First-principles data

[r²SCAN+rVV10] HgZn2In4Se9 (C2), (20-3)-oriented surface: E_surf = 0.57 J m⁻²
[r²SCAN+rVV10] Mg2SnSiN4 (Pc), (010)-oriented surface: E_surf = 2.14 J m⁻²